Computed values

Crystal & Space group & Method & Result \\
\hline
monoclinic La1 Ni1 & C2/m & DFT (r2SCAN) & unit cell volume 210.1 Å³; number of formula units Z 4 \\
orthorhombic C1 O4 Si1 & Cmmm & rev-vdW-DF2 & cell volume 90.96 Å³; number of formula units Z 2; volume per atom 7.580 Å³ \\
rhombohedral Hg1 S3 Se1 Zn3 & R3m & r²SCAN+D3(BJ) & volume of the conventional unit cell (hexagonal axes, 24 atoms) 515.8 Å³ \\
hexagonal Ba2 Cl6 Mg1 & P-62m & DFT (r2SCAN) & unit cell volume 230.1 Å³; number of formula units Z 1; volume per atom 25.57 Å³ \\
tetragonal Ga4 In1 P5 & I-4 & PET-OMat-S+D3(BJ) (machine-learned potential) & conventional cell volume 422.9 Å³; number of formula units Z 2 \\
cubic Cd1 Te4 Zn3 & P-43m & PET-MAD-S 1.6 (machine-learned potential) & volume of the unit cell (8 atoms) 240.9 Å³ \\
monoclinic I1 In1 Mg1 Te2 & P2/m & DFT-PBEsol & unit cell volume 160.9 Å³; number of formula units Z 1 \\
tetragonal Al2 Fe1 Ni1 & P4/mmm & DFT (r2SCAN) & unit cell volume (4 atoms) 46.30 Å³; volume per atom 11.58 Å³ \\
cubic Br24 H32 N8 Si1 Te3 & Pm-3m & HSE06+D3 & cell volume (68 atoms) 1149 Å³; volume per atom 16.89 Å³ \\
trigonal C1 Si2 Sn5 & P3m1 & DFT-PBEsol & cell volume V 207.7 Å³; number of atoms in the cell 8 \\
RbNa4CuO2Se & P4/mmm & MACE-MPA-0 (machine-learned potential) & conventional cell volume (Z = 1) 205.9 Å³; volume per atom 22.88 Å³ \\
trigonal B1 O5 Si1 Tb1 & P3$_1$ & DFT (r2SCAN) & unit-cell volume 252.2 Å³; number of formula units Z 3 \\
rhombohedral Na1 O2 Sc1 & R-3m & DFT (r2SCAN) & volume of the unit cell (hexagonal axes, 12 atoms) 170.7 Å³ \\
monoclinic Hf1 Nb1 O4 & P2$_1$/c & SevenNet-0 (machine-learned potential) & unit cell volume 150.7 Å³; number of formula units Z 2; volume per atom 12.55 Å³ \\
YNb & R-3m & DFT-PBEsol & volume of the unit cell (hexagonal axes) 134.1 Å³; number of formula units Z 3 \\
orthorhombic Ga1 I1 O1 & Pca2$_1$ & r²SCAN+D4 & volume of the unit cell 288.6 Å³; number of atoms in the cell 12 \\